Compound  Space group  Case  Functional  Result
Cu2MgSbS4  I-42m  -  DFT (r2SCAN)  absorption cross section per particle volume (C$_{abs}$/V) for a small sphere immersed in water, 400 to 700 nm 8.1 μm²/μm³; absorption cross section per particle volume (C$_{abs}$/V) for a small sphere immersed in water, 700 to 1350 nm 5.2 μm²/μm³
CuPtRhNb  I-4m2  -  DFT (LDA)  average DOS within approximately ±0.2 eV of the Fermi level 0.413 states/eV per atom; mean magnitude of the group velocity on the Fermi surface 5.756 10⁵ m/s
UCs$_{2}$O$_{2}$Cl$_{4}$  C2/m  -  r2SCAN+rVV10  bulk elastic modulus 19 GPa
BiCuO4  Cmmm  +1% biaxial strain in the (001) plane, other dimensions held  SCAN  average DOS within approximately ±0.2 eV of the Fermi level 0.378 states/eV per atom
V$_{2}$TiC  Cmcm  -  DFT (r2SCAN)  mass per unit volume 5.83 g/cm3; energy relative to competing phases 89 meV atom⁻¹; total DOS at the Fermi energy 0.69 per eV per atom
CoSbS$_{3}$  Pnma  -  DFT (r2SCAN)  stiffness coefficient c$_{11}$ 64.7 GPa; stiffness coefficient c$_{12}$ 37.5 GPa; stiffness coefficient c$_{13}$ 28.4 GPa; stiffness coefficient c$_{22}$ 165 GPa; stiffness coefficient c$_{23}$ 26.1 GPa; stiffness coefficient c$_{33}$ 67.1 GPa
Al$_{4}$Cu$_{2}$LaSi  P4/nmm  -  DFT (r2SCAN)  mean Bader charge on lanthanum atoms 1.41 e; mean Bader charge on copper atoms -2.43 e; mean Bader charge on aluminum atoms 1.37 e; mean Bader charge on silicon atoms -2.04 e
Ag$_{2}$TeF$_{6}$  P4$_{2}$/mnm  electrons  HSE06+SOC  highest power factor normalised by the relaxation time at 300 K 20 ×10¹⁰ W/(m K² s); highest power factor normalised by the relaxation time at 600 K 31 ×10¹⁰ W/(m K² s); highest power factor normalised by the relaxation time at 900 K 33 ×10¹⁰ W/(m K² s)